Within SevenNet-0 (machine-learned potential), Hf1 O6 Ru1 Sn2 (C2/m, no. 12) is found to have a cell volume (20 atoms) of 262.7 Å³. D022 vanadium trialuminide was studied in PET-MAD-S 1.6 (machine-learned potential), where its volume of the conventional unit cell (8 atoms) equals 115.2 Å³ and its volume per atom equals 14.40 Å³. VCu$_{3}$ (#221) was studied in HSE06, where its conventional cell volume (4 atoms) equals 53.16 Å³. zinc oxide (#186) was studied in LDA+U, where its cell volume equals 204.7 Å³, its number of formula units Z equals 10 and its volume per atom equals 10.23 Å³. Within r2SCAN, CdIn$_{2}$SnP$_{4}$ (#82) is found to have a cell volume V (Z = 2) of 409.9 Å³. Within PET-OMAD-S (machine-learned potential), Ti$_{2}$MoPt (#225) is found to have a unit cell volume of 240.4 Å³, a number of atoms in the cell of 16 and a volume per atom of 15.03 Å³. C1 Dy1 Ru2 Si1 (Cmcm, no. 63) was studied in r2SCAN, where its unit cell volume (20 atoms) equals 297.8 Å³ and its volume per atom equals 14.89 Å³. Within PET-OMAD-S (machine-learned potential), CsRbTe$_{2}$ (#26) is found to have a unit cell volume of 323.0 Å³, a number of formula units Z of 2 and a volume per atom of 40.38 Å³.